When Pt3GeSe5 (space group Pnma) is calculated with r2SCAN+rVV10, the E<sub>form</sub> is -0.47 eV/atom.